Formula  Space group  Case  Method  Result  observed
WO3  Pbcm  +0.75% uniaxial strain along [100]  DFT (PBEsol)  lowest optical phonon frequency at Γ (imaginary shown as negative) -25.85 cm⁻¹  -
Ca2 N3 P1  Cmc21  -  LMBJ  effective mass of electrons 0.97 m0  -
Cd1 Hg3 S1 Te3  Amm2  point defect As_S, 1 in 4  HSE06 hybrid DFT  calculated occupied-unoccupied gap 0.000 eV  -
In2 La3 Mg3 Pt1  P-62m  -  r2SCAN meta-GGA  volume 27.1 Å3/atom  -
alpha-Mg2SiO4  -  -  HSEsol  calculated min. direct gap 6.71 eV  band gap 8.7 eV (forsterite, 300 K, normal-incidence specular reflectance)
Cs1 F1 O3 S1  P21/c  (010) slab, terminated by half a layer of O, with S, Cs, OF, OF, Cs, S and 4 O beneath  r2SCAN meta-GGA  occupied surface-state energy referenced to the valence band top 0.54 eV; direction-averaged surface stress (tensile positive) 0.2 N/m  -
Cl5 Cr1 Cs2  P4/mmm  -  r2SCAN+U+rVV10  largest spin magnetic moment in an atom-centered sphere 2.73 μB  -
PbSn2Se2S  Fmm2  -  r2SCAN+rVV10  energy above the convex hull 47 meV atom⁻¹; E_coh per atom 3.60 eV/atom; crystallographic density D_x 6.58 g cm⁻³; spin-orbit-corrected formation energy per atom -0.469 eV/atom  -
wurtzite ZnTe  -  point defect Te_Zn  r2SCAN+rVV10 with HSE06 band edges  FWHM at 300 K of the luminescence from hole capture by a centre of charge -1 0.45 eV  -
AgHg2AlTe4  I-42m  (001) surface  r2SCAN meta-GGA  E_vac − E_VBM 5.33 eV  -
Br6 K1 Rb2 Y1  P21/c  -  r2SCAN+rVV10  volume 36.5 Å3/atom  -
monoclinic GaTe  C2/m  electrons  HSE06 + SOC  (S²σ/τ)_max at T = 300 K 12 ×10¹⁰ W/(m K² s); (S²σ/τ)_max at T = 600 K 36 ×10¹⁰ W/(m K² s); (S²σ/τ)_max at T = 900 K 69 ×10¹⁰ W/(m K² s)  -
Pt1 Rh1 Si4 Y2  Amm2  -  r2SCAN meta-GGA  shear modulus 52.6 GPa; Young's modulus E 140 GPa; ν 0.33; crystallographic density D_x 6.83 g cm⁻³; bulk modulus −V(∂P/∂V) 133 GPa; universal anisotropy index (5G_V/G_R + K_V/K_R − 6) 0.21  -
HfTiFe2  Fm-3m  -  r2SCAN meta-GGA  Hf 5d partial density of states at the Fermi level per eV per Hf atom 0.11; Ti 3d partial density of states at the Fermi level per eV per Ti atom 0.17; Fe 3d partial density of states at the Fermi level per eV per Fe atom 0.13  -
Al1 Cl4 Li1  P21/c  electron transport  HSE06 + SOC  thermopower at 900 K for a doping level of 1e+18 cm⁻³ -541 μV K⁻¹; thermopower at 900 K for a doping level of 1e+19 cm⁻³ -344 μV K⁻¹; thermopower at 900 K for a doping level of 1e+20 cm⁻³ -161 μV K⁻¹  -
In1 Mg1 Pd1 Sc1  F-43m  -  DFT-LDA  formation energy -0.60 eV/atom  -